DFT results

When C2 Cd1 O6 Zn1 [R-3] is calculated with DFT-PBEsol, the volume of the unit cell (hexagonal axes) is 310.8 Å³, the number of atoms in the cell is 30 and the volume per atom is 10.36 Å³.
We ran DFT-PBE on Al1 Ga1 In2 N4 [Pm] and found that its volume of the unit cell is 107.5 Å³ and its number of formula units Z is 1.
When C4 In1 Ti3 [Pm-3m] is calculated with DFT-r2SCAN, the volume of the unit cell (Z = 1) is 88.16 Å³.
When silver subfluoride (Ag$_2$F) is calculated with PET-OMat-S (machine-learned potential), the volume of the unit cell (3 atoms) is 46.38 Å³.